Within r²SCAN+rVV10, Th2BiSb3 (P-4m2) is found to have a total magnetic moment of 0.00 μB per formula unit.
K3FeAs2 (Ibam) was studied in DFT-r2SCAN, where its total spin moment per formula unit equals 0.00 μB.
Within DFT-r2SCAN, TiV2B2C (Pmmn) is found to have a net moment per formula unit of 0.00 μB.
Within HSE06+D3(BJ), VW3Se7Te (P3m1) (remark: another spin order may be lower) is found to have a total magnetic moment per formula unit of 1.00 Bohr magnetons.
Within DFT-r2SCAN, Zn2NpO2(PO4)2 (C2/m) is found to have a magnetic moment of 1.00 μB/formula unit.
Ca3Cr2O4Br2 (I4/mmm) was studied in r²SCAN+rVV10, where its magnetic moment equals 0.00 μB per formula unit.
CsBa2VCl8 (P2/m) was studied in r²SCAN+U+rVV10, where its total spin moment per formula unit equals 2.00 μB.
Within HISS, Ni2Ir (P-6m2) (remark: doubtful: the cell isn't fully relaxed; another spin order may be lower) is found to have a magnetic moment of 2.43 μB per formula unit.